Calculated properties

[r²SCAN+rVV10] ordered GeTe₀.₇₅Se₀.₂₅ in No. 13: effective mass of electrons = 0.11 mₑ
[r2SCAN meta-GGA] Hf2Ni2InSb in I-42d: effective mass of electrons = 0.56 mₑ
[r²SCAN+rVV10] Na10Se4S in I4/m: effective mass of electrons = 0.28 mₑ
[HSE06 hybrid DFT] S1 Se3 Si1 Sn2 in No. 8: effective mass of electrons = 0.58 mₑ
[r2SCAN meta-GGA] Cu2ScAlS3Se in P1: effective mass of electrons = 0.86 mₑ
[HSE06 hybrid DFT] Ge2 O6 Sr1 Zn1 in No. 148: effective mass of electrons = 0.38 mₑ
[rVV10] CoPS4 in C2/m (remark: doubtful): effective mass of electrons = 2.52 mₑ
[r²SCAN+rVV10] C2 F2 O6 Pb2 Ra1 in No. 166: effective mass of electrons = 1.30 mₑ